| compound | space group | system | functional | remark | result | expt. |
|---|---|---|---|---|---|---|
| F8H2LiPd | P-1 | - | r²SCAN+rVV10 shifted to the HSE06 gap | - | calculated onset above band gap 0.10 eV; onset of direct absorption at 10 per μm 1.72 eV; efficiency of an ideal solar cell 0.5 μm thick by direct absorption 23.2 % | - |
| Co7Fe3Ga2Mn2 | R-3m | - | DFT-r2SCAN | - | volume 11.4 Å³ per atom | - |
| YInGe | Cmcm | - | DFT-r2SCAN | - | volume 23.0 Å³ per atom | - |
| Ba2HfS2Se2 | I4/mmm | Hf on the Ba site (HfBa) | DFT-HSE06 | further charges may be stable | transition level above valence band (+2/+1) 1.38 eV; transition level below conduction band (+2/+1) 0.03 eV; transition level above valence band (+1/0) 1.41 eV; transition level below conduction band (+1/0) 0.00 eV | - |
| HgGa4P4Se | R3m | - | HSE06 with spin–orbit coupling | - | undoped conductivity over relaxation time (a, 900 K) 0.00036 ×10¹⁸ per Ω m s; undoped conductivity over relaxation time (c, 900 K) 0.00025 ×10¹⁸ per Ω m s | - |
| Rh7Ti | Fm-3m | - | DFT-r2SCAN | - | density 11.54 g/cm³; energy above competing phases -18 meV/atom; cohesive energy 5.70 eV/atom; states at Fermi level 0.79 per eV per atom | - |
| Co6MnTi | P4/mmm | (001) plane strained biaxially by +0.5% | DFT-PBEsol | - | density of states within about 0.2 eV of the Fermi level 1.225 states/eV per atom; spin polarisation near the Fermi level 24.56 %; largest spin moment on one atom 1.662 μB; energy relative to the unstrained cell 0.695 meV/atom; mean in-plane stress, positive in tension 1.809 GPa | - |
| I6PaRb2 | Fm-3m | - | r²SCAN+rVV10 | - | sizes of spin moments (with spin-orbit coupling, Pa) 0.95 μB | - |
| Bi3LaNa6 | R-3m | (0001) surface plane | DFT-r2SCAN | - | surface energy 0.33 J/m² | - |
| Ge2Nb2O7 | C2/m | - | MACE-MPA-0 (machine-learned potential) | - | lowest optical phonon at the zone centre (negative if imaginary) -111.8 cm⁻¹ | - |
| AlHf2Pt2Sb | I-42d | hole transport | HSE06 with spin–orbit coupling | - | highest power factor over relaxation time (300 K) 9.3 ×10¹⁰ W/(m K² s); highest power factor over relaxation time (600 K) 21 ×10¹⁰ W/(m K² s); highest power factor over relaxation time (900 K) 29 ×10¹⁰ W/(m K² s) | - |
| Al2S5Zn2 | P21 | (10-1) surface plane | DFT-r2SCAN | - | surface ionization energy 6.24 eV | - |
| Ca4P4Si | P-43n | - | DFT-r2SCAN | - | elastic constant (C11) 114 GPa; elastic constant (C12) 35.1 GPa; elastic constant (C44) 38.4 GPa | - |
| O12Se3W | C2 | - | LAK | - | calculated smallest direct gap 0.801 eV | - |
| F6FeSi | P-1 | - | r²SCAN+U | - | log moment slope with log volume 0.00; hydrostatic bulk modulus 29.7 GPa | - |
| amorphous As27Ge7Se56.1Te9.9 | - | - | r²SCAN+D3 | a learned potential made the glass | calculated gap without tail states 1.540 eV | - |
| chalcopyrite BeSiN2 | I-42d | - | DFT-HSE06 | - | calculated least direct gap 4.87 eV | - |
| BaBi2Mn2 | I4/mmm | - | r²SCAN+rVV10 | - | sizes of spin moments (with spin-orbit coupling, Mn) 4.25 μB | - |
| Al2Mg3O12Si3 garnet | - | - | r²SCAN0 | - | calculated band gap 8.54 eV | band gap 8.7 eV (pyrope, 300 K, normal-incidence specular reflectance) |
| Ni2PtAu | Pmmm | - | DFT-r2SCAN | - | interband ε2 (0.5 eV) 92; interband ε2 (0.75 eV) 57; interband ε2 (1 eV) 45; interband ε2 (1.25 eV) 35; interband ε2 (1.5 eV) 30; interband ε2 (2 eV) 19 | - |
| SnPt2S3Se3 | P3m1 | -2.4% biaxial strain in the (0001) plane | r²SCAN+D3(BJ) | - | volume 21.0 Å³ per atom | - |
| Ga3GeSr2 | Pmm2 | - | DFT-r2SCAN | - | unscreened plasma energy of free electrons 3.09 eV; least unscreened plasma energy over polarisations 2.92 eV; lowest plasmon 12.57 eV; interband onset 0.35 eV; sunlight absorbed by an opaque piece 57 %; daylight through a 10 nm film 21 % | - |
| Cd2MgS3 | Imm2 | Cd on the Mg site (CdMg) | DD-RSH-CAM | further charges may be stable | transition level above valence band (+2/0) 0.38 eV; transition level below conduction band (+2/0) 3.12 eV | - |
| GeOSe2Sr | P212121 | - | DFT-r2SCAN | - | largest shear thickness coupling k2 2.1 %; largest clamped film e31f 0.19 C/m²; largest harvesting figure 0.4 GPa | - |
| Fe5O24P6W | P1 | - | r²SCAN+U | - | nearest neighbours (P–O) 1.50 Å; nearest neighbours (Fe–O) 1.91 Å; nearest neighbours (W–O) 1.91 Å | - |
| HfZr3Ti3Tl | P3m1 | - | PET-OMAD-S (machine-learned potential) | - | elastic constant C11 109.2 GPa; elastic constant C12 115.9 GPa; elastic constant C13 65.54 GPa; elastic constant C33 167.4 GPa; elastic constant C44 26.86 GPa | - |
| La2S2Te | R3m | - | r²SCAN+D3(BJ) | - | calculated band gap 1.77 eV | - |
| zinc-blende Ge0.5Si0.5 | - | Ru substitutional on Si (RuSi) | r²SCAN with HSE06 band edges | further charges may be stable | transition level above valence band (0/-1) 0.96 eV; transition level below conduction band (0/-1) 0.13 eV | - |
| CuO8ScW2 | P-1 | hole transport | HSE06 with spin–orbit coupling | - | Seebeck coefficient at 900 K (doping 1e+18 per cm³) 774 μV/K; Seebeck coefficient at 900 K (doping 1e+19 per cm³) 575 μV/K; Seebeck coefficient at 900 K (doping 1e+20 per cm³) 378 μV/K; Seebeck coefficient at 900 K (doping 1e+21 per cm³) 183 μV/K | - |
| 21H-SiC | P3m1 | - | DFT-r2SCAN | - | mean longitudinal polar phonon 121 meV | - |
| AgIn8Pt6 | R-3 | - | DFT-r2SCAN | - | mean Bader charge (Pt) -1.07 e; mean Bader charge (Ag) 0.10 e; mean Bader charge (In) 0.79 e | - |
| Hf2Se3TaTe3 | Cm | two-dimensional (2D) nanosheet, 2-layer-thick film | r²SCAN+D3(BJ) | - | cleavage energy 0.38 J/m² | - |